Calculated properties

Within r²SCAN+rVV10, cubic Fe4N(110) on a rhombohedral LaAlO3(10-14) substrate, fit 2 (remark: this method failed a lab check: work of separation) is found to have an ideal work of separation (W_sep) of 2.23 J m⁻².
tetragonal Pt4La2P3 in I-4m2 was studied in r2SCAN, where its G-modulus equals 52.8 GPa, its elastic modulus (E) equals 142 GPa, its Poisson ratio (ν) equals 0.34, its ρ equals 11.2 g/cc, its modulus of hydrostatic compression equals 150 GPa and its A_U equals 0.41.
monoclinic TcRb2I4Cl2 in C2/m was studied in r²SCAN+rVV10, where its electric field gradient (EFG) V_zz at rubidium nuclei equals -1.30 ×10²¹ V/m², its η_Q(Rb) equals 0.52, its abs(C_Q) for Rb equals 4.21 MHz, its position of the highest-frequency peak in the rubidium NQR spectrum equals 2.19 MHz, its electric field gradient (EFG) V_zz at technetium nuclei equals -5.26 ×10²¹ V/m² and its η_Q(Tc) equals 0.06.
hexagonal dihafnium silicide in P-62m was studied in r2SCAN, where its real permittivity ε′ at 633 nm equals 0.22 and its absorptive part ε_2 of the complex permittivity for 633 nm light equals 29.
Within r2SCAN, orthorhombic GaSc5 in Cmmm is found to have a mean Bader charge on gallium atoms of -2.36 e.
Si_Ga in cubic Ga5Bi3O12 in Ia-3d (24d (0.38, 0, 0.25), at the defect's most favourable chemical potentials) was studied in r²SCAN with HSE06 band edges (remark: further charges may be stable), where its formation energy with the Fermi level at midgap equals 0.84 eV.
Within a fit to the RPA's screening (on r²SCAN's bands), tetragonal SnGaAgS4 in I-4 is found to have a screening wavenumber of 1.23 Å⁻¹.
Within r2SCAN, cubic ordered Mg0.5Zn0.5Cu2 in F-43m is found to have an unscreened free-electron (Drude) plasma energy of 7.29 eV, a lowest plasmon energy of 11.30 eV, a localised surface plasmon Q factor (−ε_1/ε_2) for 633 nm light of 2.2, a percentage of solar radiation absorbed by an opaque slab of 18 %, a daylight transmittance of a 10 nm film of 39 % and an interband ε_2 averaged over 800–2500 nm of 35.
Within HSE06 + spin-orbit coupling, electrons as charge carriers in willemite (zinc orthosilicate) is found to have a max. power factor/τ (T = 300 K) of 2.6 ×10¹⁰ W/(m K² s), a max. power factor/τ (T = 600 K) of 7.3 ×10¹⁰ W/(m K² s) and a max. power factor/τ (T = 900 K) of 13 ×10¹⁰ W/(m K² s).
Within PET-OMat-S (machine-learned potential), cubic AuTi3N in Pm-3m (under biaxial strain of +1% in the (001) plane) is found to have a wavenumber of the lowest-lying optical phonon at the Brillouin zone centre (negative if imaginary) of 120.7 cm⁻¹.
S on Si's site in La3AgSiS7 in P63 was studied in HSE06 (remark: further charges may be stable), where its (+1/+2) thermodynamic transition level above the valence band edge equals 0.79 eV, its (+1/+2) thermodynamic transition level below the conduction band edge equals 2.01 eV, its (0/+1) thermodynamic transition level above the valence band edge equals 1.02 eV, its (0/+1) thermodynamic transition level below the conduction band edge equals 1.78 eV, its (-2/0) thermodynamic transition level above the valence band edge equals 1.81 eV and its (-2/0) thermodynamic transition level below the conduction band edge equals 0.99 eV.
Within r2SCAN, hexagonal SnAl3Ga2Ca5 in P-6m2 is found to have a worst-axis ρ_0λ of 40.7 ×10⁻¹⁶ Ω m².
Within r2SCAN, rhombohedral PtRh3La2 in R-3m is found to have a CIE 1976 lightness of 81, a CIELAB red-green coordinate a* of 4, a b* (CIELAB color) of 7 and a C*_ab of 7.
Within r2SCAN, tetragonal InTiHf2 in P4/mmm is found to have a 450 nm reflectance of 49 %, a 550 nm reflectance of 47 %, a 633 nm reflectance of 51 % and a 650 nm reflectance of 51 %.
Within r²SCAN+rVV10, monoclinic CeSr2I6 in C2/m is found to have a Ce 5d orbital occupancy per atom of 1.6, a Ce 4f orbital occupancy per atom of 1.6, a normalized first moment of the occupied Ce 4f projected density of states about E_F of -0.10 eV, an I 5p orbital occupancy per atom of 5.5 and a normalized first moment of the occupied I 5p projected density of states about E_F of -4.84 eV.
Within r²SCAN+rVV10, Fe2P-type Pd2Si(11-21) on a monoclinic Te2O5(001) substrate (remark: this method failed a lab check: work of separation) is found to have an ideal work of separation (W_sep) of 1.19 J m⁻².
Within PBEsol+DMFT, monoclinic NbRb2Br2I4 in C2/m is found to have a largest local d moment surviving at long times in the paramagnet of 0.980 μB and a highest instantaneous on-site magnetic moment of the d electrons of 1.723 μB.
Within Boltzmann equation in r²SCAN+rVV10, Te2Se in P2/c (temperature: 300) is found to have an orientation-averaged phonon thermal conductivity at 300 K from r²SCAN Boltzmann transport calculations of 0.91 W m-1 K-1, a worst-direction phonon thermal conductivity k_ph at 300 K (Boltzmann transport, r2SCAN) of 0.48 W m-1 K-1, a κ_ph anisotropy ratio (max/min, 300 K, r2SCAN-BTE) of 3.09, a mean fractional phonon linewidth at T = 300 K from r²SCAN Boltzmann transport calculations of 2.57 % and a proportion of κ_L due to wave-like phonon tunnelling at 300 K (Boltzmann equation, r2SCAN) of 5.93 %.
monoclinic Bi2AsS2 in C2/m was studied in strained cells' levels (r²SCAN, without spin-orbit coupling), where its deformation potential Ξ of the conduction band equals 3.6 eV.
Within r²SCAN + spin-orbit coupling, electrons as charge carriers in rhombohedral TbNaSe2 in R-3m is found to have a thermopower S with 1e+18 carriers/cm³ at 900 K of -672 μV/K, a thermopower S with 1e+19 carriers/cm³ at 900 K of -474 μV/K, a thermopower S with 1e+20 carriers/cm³ at 900 K of -280 μV/K and a thermopower S with 1e+21 carriers/cm³ at 900 K of -114 μV/K.
orthorhombic zirconium trisulphide in Cmcm was studied in r²SCAN+rVV10, where its formation energy relative to the convex hull equals 7 meV per atom, its cohesive energy (E_coh) equals 5.23 eV per atom and its ρ equals 3.65 g/cc. Measurements on ZrS3 (P21/m) find a density of 3.82 g/cm³.
Within r²SCAN+rVV10 shifted to the HSE06 gap, tetragonal LiRb5O2Se in P4/mmm is found to have a RI at 589 nm (polarization ⊥ c) of 1.87 and a refractive index at 589 nm for light polarized along c of 1.83.
orthorhombic SnNi2Ca6 in Immm was studied in r2SCAN, where its enthalpy of formation equals -0.25 eV per atom.
Within r²SCAN shifted to the HSE06 gap, tetragonal HfP2S6 in P4_2/m is found to have a n_∞ of 2.41, a high-frequency relative permittivity of 5.79, a 589 nm refractive index of 2.56, a double refraction at long wavelengths of 0.213, a birefringence (λ = 589 nm) of 0.245 and a V_d of 11.
Within r2SCAN, tetragonal RuFe2Hf3 in P4/mmm is found to have a DOS at E_F with SOC of 0.24 per eV per atom and an E_coh with spin-orbit coupling of 5.95 eV per atom.
orthorhombic Al5As3S3 in Pmm2 was studied in HSE06, where its computed minimum direct energy gap equals 2.25 eV.
Within BEEF-vdW, rhombohedral SnZrMoSe6 in R3 (remark: doubtful: the gap is so narrow that the bands may be inverted) is found to have an electron effective mass of 1.12 m_e.
Within r²SCAN + spin-orbit coupling, C8H22Br2Si3 in C2/c is found to have a r2SCAN band gap with spin-orbit coupling of 4.10 eV.
Within r2SCAN, hexagonal Ru3ZrB2 in P6/mmm is found to have a Fermi-level DOS projected onto Zr 4d orbitals (per eV per Zr atom) of 0.75, a Fermi-level DOS projected onto Ru 4d orbitals (per eV per Ru atom) of 1.17 and a Fermi-level DOS projected onto B 2p orbitals (per eV per B atom) of 0.14.
Within r²SCAN + spin-orbit coupling, rhombohedral Cu4BaAs2 in R-3m (remark: The undoped crystal's own electrons and holes change the coefficient by 10 μV/K or more up to 10²¹ per cm³ at 300 K, up to 10²¹ at 600 K and up to 10²¹ at 900 K, and the second set's often at heavier doping and lower temperature too. Those values, of which some even have their sign reversed, hang on the overlap, and on giving electrons and holes the same relaxation time. r2SCAN can close a real gap) is found to have an undoped electrical conductivity over relaxation time along the a axis at 300 K of 180 ×10¹⁸ per Ω m s, an undoped electrical conductivity over relaxation time along the a axis at 600 K of 190 ×10¹⁸ per Ω m s, an undoped electrical conductivity over relaxation time along the a axis at 900 K of 190 ×10¹⁸ per Ω m s, a ratio of c-axis electrical conductivity to relaxation time at 300 K without doping of 140 ×10¹⁸ per Ω m s, a ratio of c-axis electrical conductivity to relaxation time at 600 K without doping of 140 ×10¹⁸ per Ω m s and a ratio of c-axis electrical conductivity to relaxation time at 900 K without doping of 150 ×10¹⁸ per Ω m s.
trigonal PdRb2F6 in P-3m1 was studied in HLE16, where its direction-averaged optical dielectric constant equals 2.251, its static refractive index n(0) averaged over directions equals 1.500 and its refractive index difference n_e − n_o equals -0.043.
monoclinic Au2PtPdSr8 in P2/m was studied in r2SCAN, where its C46 equals -1.5 GPa.